First-principles data

Crystal	Space group	Functional	Remark	Result
K2TlTaS4	Cmc21	r2SCAN+rVV10	-	net magnetic moment 0.00 μB per formula unit
La4Ac	Cmcm	r2SCAN+rVV10	-	total spin moment 0.00 μB per formula unit
CeAu4ZnGa	I-4m2	r2SCAN	another spin order may be lower	total magnetic moment 1.01 μB/formula unit
RbTa(AsO4)2	P-3	r2SCAN	-	magnetic moment 0.00 μB/formula unit
Zr2MnFe3	R-3m	r2SCAN	-	total magnetic moment 7.10 μB per formula unit
FeCrTeO6	P-421m	r2SCAN	-	total spin moment 0.00 μB/formula unit
anti-B-sesquioxide-type trimagnesium dinitride	-	r2SCANh	-	total spin moment 0.00 μB/formula unit
GdAg8Hg16Ga7S32	P-42m	r2SCAN	the magnetic order is undecided	magnetic moment 7.00 μB per formula unit
TmPdZn	Pnma	r2SCAN	4f moments left out	total magnetic moment 0.00 μB/formula unit
Pr3GaSe2	C2/m	r2SCAN	4f moments left out	magnetic moment 0.00 μB per formula unit
SnHfReS6	P3m1	TPSS	another spin order may be lower	net magnetic moment 0.88 μB per formula unit
vanadium(II) sulfide	P-6m2	PBE	-	net moment per formula unit 0.00 μB